Calculated properties

Within r2SCAN, KTlBa5Nb8O26 (P2) is found to have a share of the equilibrium shape on its main form of face of 82 % and an elongation of the equilibrium shape of 1.